At the DFT-r2SCAN level, PtGaSi (F-43m) shows a unit-cell volume of 199.9 Å³ and a number of formula units Z of 4. According to r²SCAN+rVV10, Ba2TaS4 (#139) has a unit-cell volume (14 atoms) of 359.5 Å³.